Computed values

crystal  symmetry  system  functional  result
POFCl2  P2_1/c  at 6 GPa  HSE06+D3(BJ)  lowest zone-center optical phonon frequency (negative if imaginary) 59.77 cm^-1
Mg3Zn4S5Se2  R3m  +2.4% shear strain between [0001] and [11-20]  GGA-PBEsol  lowest zone-center optical phonon frequency (negative if imaginary) 26.63 cm^-1
ScPS2  C2/c  -  GGA-PBEsol  lowest zone-center optical phonon frequency (negative if imaginary) -165.2 cm^-1
Mg3Zr2  R-3m  +3% biaxial strain in the (0001) plane  EAM (force field)  lowest zone-center optical phonon frequency (negative if imaginary) 65.48 cm^-1
InGaTe2  P3m1  -  r2SCAN+D3(BJ)  lowest zone-center optical phonon frequency (negative if imaginary) 16.35 cm^-1
KNaLiVS4  I-4  -  r²SCAN  lowest zone-center optical phonon frequency (negative if imaginary) 79.65 cm^-1; mean electronic dielectric constant ε_∞ 4.462; directionally averaged long-wavelength refractive index 2.112
AgCuHfSe3  Cmcm  -  GGA-PBEsol  lowest zone-center optical phonon frequency (negative if imaginary) 36.60 cm^-1
InGaB2P4  Amm2  -  r²SCAN  lowest zone-center optical phonon frequency (negative if imaginary) 68.28 cm^-1